Compound  Space group  System  Theory  Remark  Result
C7H5BrO2  P21/c, No. 14  -  r2SCAN+rVV10  -  C 2p electron count per atom (filled states) 2.7; C 2p-band center vs. VBM (occupied states) -5.20 eV; H 1s electron count per atom (filled states) 0.6; H 1s-band center vs. VBM (occupied states) -6.43 eV; O 2p electron count per atom (filled states) 4.6; O 2p-band center vs. VBM (occupied states) -4.45 eV
U2RhC2  I4/mmm  -  r2SCAN, at 300 K with vibrations  -  r2SCAN volume at 300 K including vibrational effects 15.33 A^3/atom
Hf-Rh-Ga compound Hf6Rh7Ga16  Fm-3m, No. 225  -  r²SCAN  -  400–700 nm absorption cross section per volume of a sphere in water in the small-particle limit 13 μm²/μm³; 700–1350 nm absorption cross section per volume of a sphere in water in the small-particle limit 6.1 μm²/μm³
Ag2MgSiSe3S  Cm  -  r²SCAN  -  specific isochoric heat capacity cv at T = 298 K 0.342 J/g·K
YSc3In4  Pmma  -  r²SCAN  -  volume per atom 23.3 A^3/atom
Ba3Pt2In  P21/c  -  r²SCAN  -  In 5p electron count per atom (filled states) 2.7; In 5p-band center vs. EF (occupied states) -2.03 eV
Zr-Ti-Ga compound ZrTi5Ga3  P63/mcm, No. 193  -  r²SCAN  -  mean Bader atomic volume of zirconium 16.5 Å³; mean Bader atomic volume of titanium 13.1 Å³; mean Bader atomic volume of gallium 23.0 Å³
C12H18Cl3NO2Si2Ti  P-1, No. 2  -  r2SCAN+SOC  -  spin splitting of the valence band 0.00 meV; VB spin-splitting coefficient α 0.00 eV Å; conduction-band spin splitting 0.00 meV; conduction-band spin-splitting constant α 0.00 eV Å
monoclinic Cu2SiS3  -  -  r²SCAN  -  one-dimensional rms displacement of Cu atoms at 298 K 0.120 angstrom; one-dimensional rms displacement of Si atoms at 298 K 0.083 angstrom; one-dimensional rms displacement of S atoms at 298 K 0.089 angstrom
MgHg3Te4  P-43m  La on Hg's site  r2SCAN+rVV10 with HSE06 band edges  -  charge-state transition level (+1/0) referenced to the VBM 0.76 eV; donor ionization energy (+1/0) 0.00 eV
Nb3Ru5Cu4  Pmmm  -  PBEsol  without LO-TO splitting  highest optical phonon frequency at Γ 255 cm-1
lanthanum magnesium platinum oxide (La2MgPtO6)  P21/c, No. 14  (111)-oriented surface, O termination above 3 O, from the bulk band edges  HSE06  -  surface ionisation energy 6.39 eV
strontium chromium oxide (Sr2Cr3O8)  P-1, No. 2  -  r2SCAN+U  -  vibrational free energy at 50 K 68 meV/atom; vibrational free energy at 100 K 67 meV/atom; vibrational free energy at 200 K 59 meV/atom; vibrational free energy at 298 K 44 meV/atom; vibrational free energy at 600 K -38 meV/atom; vibrational free energy at 1000 K -202 meV/atom
Sr3(AsO4)2  R-3m, No. 166  -  HSE06  -  calculated band gap 6.15 eV
barium molybdenum nitride (Ba2Mo2N5)  C2/m, No. 12  -  r²SCAN  -  mean net atomic charge of Ba from Bader analysis 1.47 e; mean net atomic charge of Mo from Bader analysis 2.11 e; mean net atomic charge of N from Bader analysis -1.43 e
amorphous Si94Ti6 oxynitride with 28% N  -  -  r²SCAN  a learned potential made the glass  formation energy per atom -2.320 eV atom⁻¹